First-principles data

HSE06 + spin-orbit coupling predicts that hole carriers in Sr2SeS (P4/mmm, No. 123) has a Seebeck coefficient at 600 K and a carrier concentration of 1e+18 cm⁻³ of 602 μV K⁻¹, a Seebeck coefficient at 600 K and a carrier concentration of 1e+19 cm⁻³ of 405 μV K⁻¹, a Seebeck coefficient at 600 K and a carrier concentration of 1e+20 cm⁻³ of 218 μV K⁻¹ and a Seebeck coefficient at 600 K and a carrier concentration of 1e+21 cm⁻³ of 90 μV K⁻¹. r2SCAN meta-GGA gives LuScO2 (R-3m, No. 166) a bulk modulus of 131 GPa. r2SCAN+rVV10 gives amorphous Si50S50 (remark: a learned potential made the glass; this method failed its lab check; its conductivities tend to be low) a harmonic (Allen-Feldman) thermal conductivity at 600 K of 0.357 W/(m K). HSE06 hybrid DFT gives MgInTiCl6 (Cc) a theoretical bandgap energy of 2.56 eV. r2SCAN meta-GGA gives MgPtBi (F-43m, No. 216) an optical absorption per unit volume of a small spherical particle in water between 400 and 700 nm of 15 μm²/μm³ and an optical absorption per unit volume of a small spherical particle in water between 700 and 1350 nm of 12 μm²/μm³. HSE06+D3 gives zinc-blende CuCl (F-43m) a unit-cell parameter a of 5.351 Å. In experiments on it, a = 5.41 Å (zincblende (B3), 298 K). HSE06 hybrid DFT gives SiB2O5 (P2_1, No. 4) a theoretical minimum vertical gap between the valence and conduction bands of 8.22 eV and a ρ_calc of 2.81 g/cm^3. r2SCAN+U predicts that NaNpO(PO4) (C2/c) has a total magnetic moment per atom of 0.38 μB per atom. r2SCAN+U gives CoFe3V2(PO4)6 (P1) a Co 3d orbital occupancy per atom of 6.7, an occupied Co 3d band centre relative to the VBM of -5.03 eV, a Fe 3d orbital occupancy per atom of 5.6, an occupied Fe 3d band centre relative to the VBM of -5.94 eV, a V 3d orbital occupancy per atom of 3.0 and an occupied V 3d band centre relative to the VBM of -1.86 eV. r2SCAN+U gives Cr2TiO4 (I4_1/amd, No. 141) (temperature: 300 K) a v_median of heat carriers along the axis of smallest κ of 1.3 km/s and a median lifetime of phonons carrying heat along the worst-conducting direction of 9.2 ps. r2SCAN+U+rVV10 predicts that FeTeCl7 (P1, No. 1) has an electron band mass of 34.00 m_0. r2SCAN meta-GGA gives IrRh2Pt (I-4m2, No. 119) a lowest q = 0 optical phonon frequency ν_opt (minus sign if imaginary) of 143.2 1/cm. HSE06 hybrid DFT gives a V_Se center in rock-salt barium monoselenide (remark: further charges may be stable) a double donor level (2+/+) above Ev of 1.59 eV, a double donor level (2+/+) below Ec of 1.22 eV, a donor level (+/0) above Ev of 2.71 eV and a donor level (+/0) below Ec of 0.10 eV. r2SCAN+U+rVV10 gives Rb2CrI2Cl2 (Cmce) an electron DOS effective mass of 4.0 m_0, an electron effective density of states (Nc) at room temperature of 2e+20 cm⁻³, an energy offset of the next same-spin conduction band of 0.00 eV, a spin splitting between the conduction band edges of 2.19 eV, a hole effective mass mp* of 1.6 m_0 and a density-of-states mass md* for holes of 3.8 m_0. HSE06 hybrid DFT gives Rb3AgS2 (Ibam, No. 72) a theoretical minimum vertical gap between the valence and conduction bands of 2.89 eV and a theoretical E_gap with SO coupling of 2.89 eV. DD-RSH-CAM gives Zr on Mg's site in MgZn7Se8 (F-43m) (remark: further charges may be stable) a double donor level (2+/+) above Ev of 1.62 eV, a double donor level (2+/+) below Ec of 1.54 eV, a donor level (+/0) above Ev of 2.67 eV and a donor level (+/0) below Ec of 0.50 eV. HSE06 + spin-orbit coupling gives CuHg2AlSe4 (I-4, No. 82) an undoped electrical conductivity over relaxation time at 600 K of 0.0015 ×10¹⁸ per Ω m s and an undoped electrical conductivity over relaxation time at 900 K of 0.040 ×10¹⁸ per Ω m s. HSE06 hybrid DFT gives Sc6IrO12 (R-3, No. 148) a high-frequency relative permittivity of 5.24, a real part of the refractive index of 2.29, a birefringence magnitude of 0.061, a normal-incidence reflectance below the band gap of 0.154 and an αel of 30.0 Å³ per formula unit. PBEsol+D3(BJ) predicts that Na2TlBiI6 (R3) has a theoretical bandgap energy of 2.13 eV. r2SCAN meta-GGA gives LaCoH6 (R-3m) a La 5d orbital occupancy per atom of 1.8, an occupied La 5d band centre relative to the VBM of -2.73 eV, a La 4f orbital occupancy per atom of 0.2, an occupied La 4f band centre relative to the VBM of -1.41 eV, a Co 3d orbital occupancy per atom of 7.9 and an occupied Co 3d band centre relative to the VBM of -0.81 eV. r2SCAN+rVV10 with HSE06 band edges gives a Li_Cd center in zinc-blende cadmium(II) selenide an acceptor level (0/−) above Ev of 0.10 eV and an acceptor level (0/−) below Ec of 1.43 eV. In the lab, CdSe (P63mc) shows a defect level above the valence band of 0.109 eV (for Li, acceptor). r2SCAN meta-GGA gives K2Cd2PoO6 (C2/m, No. 12) a principal EFG component Vzz at the K site of -3.32 ×10²¹ V/m², a potassium electric field gradient (EFG) asymmetry parameter of 0.56, a magnitude of e²qQ/h at the K site of 4.85 MHz, a frequency of the uppermost K NQR line of 2.55 MHz, a principal EFG component Vzz at the Cd site of 7.89 ×10²¹ V/m² and a cadmium electric field gradient (EFG) asymmetry parameter of 0.18. r2SCAN+rVV10 gives the CaF2(110)/cubic La2O3(110) interface an ideal work of separation (W_sep) of 1.66 J/m^2, a d_min (film–substrate) of 2.25 Å and an interfacial dipole of 0.719 eV. r2SCAN meta-GGA gives PtAlO4 (Cmmm, No. 65) a bulk modulus of 238 GPa.